Hf3Zr (space group R3m, No. 160) was studied in r²SCAN, where its volume of the conventional unit cell (hexagonal axes) equals 272.8 Å³, its number of formula units Z equals 3 and its volume per atom equals 22.73 Å³. BaCaS2 (space group R-3m, No. 166) was studied in r²SCAN, where its volume of the conventional unit cell (hexagonal axes) equals 334.3 Å³, its number of atoms in the cell equals 12 and its volume per atom equals 27.86 Å³. Within r²SCAN, RuPb4P4 (space group P1, No. 1) is found to have a volume of the conventional unit cell (Z = 1) of 220.9 Å³. NaLi4CuAs2 (space group P63mc) was studied in r²SCAN, where its volume of the conventional unit cell (16 atoms) equals 253.8 Å³ and its volume per atom equals 15.86 Å³. Within r²SCAN, Ca2SiS4 (space group Pnma) is found to have a volume of the conventional unit cell of 691.9 Å³ and a number of atoms in the cell of 28. Within r²SCAN, ErMnNi4 (space group F-43m) is found to have a volume of the conventional unit cell of 321.7 Å³, a number of atoms in the cell of 24 and a volume per atom of 13.40 Å³. Within r²SCANh, NbAu2 (space group P6/mmm) is found to have a volume of the conventional unit cell of 51.18 Å³, a number of atoms in the cell of 3 and a volume per atom of 17.06 Å³. Within GGA-PBEsol, NbH (niobium monohydride) (space group Cccm, No. 66) is found to have a volume of the conventional unit cell (8 atoms) of 81.06 Å³. Within SevenNet-0 (machine-learned potential), MnNi6In (space group P4/mmm, No. 123) is found to have a volume of the conventional unit cell of 95.83 Å³, a number of formula units Z of 1 and a volume per atom of 11.98 Å³. La3Y4Th4 (space group I4/mmm) was studied in r²SCAN, where its volume of the conventional unit cell equals 742.1 Å³ and its number of formula units Z equals 2. Tl2HfF6 (space group P-3m1, No. 164) was studied in r²SCAN0, where its volume of the conventional unit cell (9 atoms) equals 156.2 Å³. Within PET-MAD-S 1.6 (machine-learned potential), Hf4Ag3PdCu4 (space group Cmmm) is found to have a volume of the conventional unit cell (Z = 4) of 793.7 Å³ and a volume per atom of 16.54 Å³. Within GGA-PBEsol, Pr2RuFeSi2 (space group P-4m2, No. 115) (remark: doubtful) is found to have a volume of the conventional unit cell (6 atoms) of 111.0 Å³. Co2Sb2O5 (space group P21/c, No. 14) was studied in r²SCAN+U+rVV10, where its volume of the conventional unit cell (18 atoms) equals 268.4 Å³ and its volume per atom equals 14.91 Å³. Within PET-OMat-S+D3(BJ) (machine-learned potential), SnSSe (space group Cm) is found to have a volume of the conventional unit cell (18 atoms) of 437.8 Å³. Within HSE, YTaN2 (space group P63/mmc, No. 194) is found to have a volume of the conventional unit cell of 95.36 Å³, a number of formula units Z of 2 and a volume per atom of 11.92 Å³. MgH4C4O6 (space group I222, No. 23) was studied in r²SCAN, where its volume of the conventional unit cell (60 atoms) equals 529.2 Å³. ZrWB4 (space group P-6m2) was studied in GGA-PBE, where its volume of the conventional unit cell (Z = 2) equals 121.5 Å³. Cu2TlSe2O10 (space group C2/m, No. 12) was studied in GGA-PBEsol, where its volume of the conventional unit cell (30 atoms) equals 446.2 Å³. Within optPBE-vdW, HfSnSe4 (space group C2/m, No. 12) is found to have a volume of the conventional unit cell of 326.0 Å³ and a number of formula units Z of 2. Pb3W2Tc2O13 (space group P1) was studied in r²SCAN+U, where its volume of the conventional unit cell (20 atoms) equals 285.8 Å³. Cu2In5Sn (space group P4mm, No. 99) was studied in GGA-PBEsol, where its volume of the conventional unit cell (Z = 1) equals 169.6 Å³ and its volume per atom equals 21.21 Å³. AgAu2F8 (space group P21/c, No. 14) was studied in r²SCAN, where its volume of the conventional unit cell equals 317.2 Å³ and its number of atoms in the cell equals 22. Be2TeS (space group P-4m2, No. 115) was studied in GGA-PBEsol, where its volume of the conventional unit cell equals 71.69 Å³ and its number of formula units Z equals 1.